Computed values

[r2SCAN+rVV10] Ba2UMg2As4 [C2/m]: unit cell volume (18 atoms) = 494.8 Å³, volume per atom = 27.49 Å³
[AM05] orthorhombic ZnHgMgTe₃ [Imm2]: conventional cell volume (Z = 2) = 393.7 Å³, volume per atom = 32.81 Å³
[DFT-PBE] orthorhombic TiSi [Cmmm]: volume of the conventional unit cell = 58.36 Å³, number of formula units Z = 2, volume per atom = 14.59 Å³
[DFT (LDA)] monoclinic InScGa₂N₄ [P2/m]: unit cell volume = 83.71 Å³, number of atoms in the cell = 8